Simulation summary

| Compound | Symmetry | Method | Energy above the ground-state hull [meV/atom] | Density ρ [g/cm^3] |
|---|---|---|---|---|
| Rb2KCrBr6 | P2_1/c, #14 | r²SCAN+U+rVV10 | 25 | 3.71 |